First-principles data

According to MACE-MPA-0 (machine-learned potential), TiO2 (space group Pnma) (remark: doubtful) has a unit-cell volume (12 atoms) of 207.3 Å³. At the DFT-r2SCAN level, CsRb$_{3}$AuI$_{2}$Cl (space group Pm, monoclinic) shows a unit-cell volume (Z = 1) of 371.5 Å³. At the DFT-r2SCAN level, Ca3N2 (space group C2/m) shows a unit-cell volume of 513.6 Å³ and a number of formula units Z of 6. At the DFT-r2SCAN level, Ni$_{2}$Pt$_{2}$H (space group R$\bar{3}$m, rhombohedral) shows a unit-cell volume (hexagonal axes) of 164.4 Å³ and a number of formula units Z of 3. At the r2SCAN+rVV10 level, Cd3SeS2 (space group Fdd2) shows a unit-cell volume (96 atoms) of 2506 Å³. According to r2SCAN+rVV10, CeSiBO$_{5}$ (space group P3$_{1}$, trigonal) has a unit-cell volume of 270.0 Å³ and a number of atoms in the cell of 24. According to r2SCAN+rVV10, Y$_{2}$Ir$_{2}$C (space group Pmmm, orthorhombic) has a unit-cell volume of 89.35 Å³ and a number of formula units Z of 1. At the optB88-vdW level, LiCdPTe4 (space group I-4) shows a unit-cell volume of 476.5 Å³, a number of formula units Z of 2 and a volume per atom of 34.04 Å³. According to r2SCAN-L, rock salt YSb has a unit-cell volume of 237.5 Å³, a number of formula units Z of 4 and a volume per atom of 29.68 Å³. According to DFT-r2SCAN, Ca$_{16}$MnSi$_{7}$O$_{32}$ (space group P1, triclinic) has a unit-cell volume of 691.6 Å³ and a number of formula units Z of 1. At the SevenNet-0 (machine-learned potential) level, Fe$_{3}$Ga$_{2}$SiGe$_{3}$ (space group Cmcm, orthorhombic) shows a unit-cell volume (Z = 4) of 499.5 Å³ and a volume per atom of 13.87 Å³. According to PET-OMat-S (machine-learned potential), CrW$_{2}$ (space group C2/m, monoclinic) has a unit-cell volume of 177.1 Å³ and a number of formula units Z of 4.